Computed values

Mn₂NiO₈ in P3̄, No. 147, sheet, number of layers: 3 by rVV10 => cleavage energy 0.3 J m-2
Mo2SeS3 in Pm, sheet, 2 layers by HSE06+D3 => cleavage energy 0.4 J m-2
At in Cmce, No. 64, sheet, number of layers: 4 by HSE06+D3 => cleavage energy 0.2 J m-2
VSe₂H in R3m, No. 160, sheet, number of layers: 2 by vdW-DF3-opt1 => cleavage energy 0.3 J m-2
Ti₂TeSe₆ in C2/m, No. 12, sheet, thickness 1 layer by r²SCAN+D3(BJ) => cleavage energy 0.3 J m-2
Hf₅S₈Se₂ in C2/m, No. 12, sheet, thickness 1 layer by r²SCAN+D3(BJ) => cleavage energy 0.3 J m-2
SiTe in Cmc2₁, No. 36, sheet, number of layers: 2 by r²SCAN+D3(BJ) => cleavage energy 0.3 J m-2
Ga2SeS in R3m, sheet, 4 layers by DFT-LDA => cleavage energy 0.2 J m-2